First-principles data

monoclinic zirconium manganese silicide (Zr<sub>3</sub>Mn<sub>8</sub>Si) [Cm, monoclinic]; r²SCAN; energy above hull: 166 meV/atom; cohesive energy: 4.08 eV/atom; states at Fermi level: 0.54 per eV per atom; unenhanced Sommerfeld coefficient: 15.2 mJ/(mol K²); density: 6.61 g/cm³
orthorhombic titanium tantalum silicide (Ti<sub>2</sub>TaSi<sub>6</sub>) [C222, orthorhombic]; r²SCAN; energy above hull: 10 meV/atom; cohesive energy: 5.55 eV/atom; states at Fermi level: 0.27 per eV per atom; unenhanced Sommerfeld coefficient: 5.67 mJ/(mol K²); density: 5.82 g/cm³; formation energy with spin-orbit coupling: -0.510 eV/atom